According to DFT (r2SCAN), Au3 Pt1 Zr4 (space group Cm) has a magnetization M of 0.1 Bohr magnetons per atom.

At the DFT (r2SCAN) level, the (105) surface of Sc5NiZn4 (space group P4/mmm) (ending in Sc5NiZn4 over Sc5NiZn4) shows an azimuthally averaged tensile surface stress of 1.5 N/m.

According to DFT (r2SCAN), O7 P2 Rb2 Sr1 (space group C2/c) has a per cent change in a-axis length for a unit-cell volume change of 1 per cent of 0.26, a Δb/b (%) per 1% ΔV/V of 0.32 and a Δc/c (%) per 1% ΔV/V of 0.39.

Experimentally, Ru on InP has a Schottky barrier for holes of 0.57 eV ((100) face, p-type, in air). At the r2SCAN+rVV10 with HSE06 band edges level, hexagonal Ru (0001)/cubic InP (111)B (remark: this method failed a lab check: a barrier's change between two metals on one substrate) shows a barrier height Φ_Bn of 0.166 eV and a barrier height Φ_Bp of 1.22 eV.

According to r2SCAN shifted to the HSE06 gap + SOC, Cl3 F1 Pb2 (space group C2/m) has a photon energy hν at the 1 per micron onset of direct absorption of 3.96 eV, a theoretical optical absorption onset relative to E_g of 0.21 eV, a photon energy hν at the 10 per micron onset of direct absorption of 4.31 eV, a direct contribution to the absorption coefficient at 589 nm of 0.00 per μm and a η_max of an ideal 0.5 μm thick solar cell (direct transitions only) of 0.1 %.

According to r2SCAN+rVV10, At1 O1 Y1 (space group P4/nmm) has an EFG tensor eigenvalue V_zz for At of -3.86 ×10²¹ V/m² and an At-site field-gradient asymmetry parameter of 0.00.

According to DFT (r2SCAN), Cd1 Mg2 Sb6 Sr3 Zn3 (space group Pnma) has a theoretical bandgap energy of 0.5 eV.

At the r2SCAN with HSE06 band edges level, fluorine-site sulfur in strontium pentafluoroaluminate (SrAlF5) (space group P21/c) (atomic position 4e: 0.22, 0.61, 0.85) (remark: further charges may be stable) shows a free-to-bound emission linewidth at 300 K (hole capture in charge state -1) of 0.75 eV.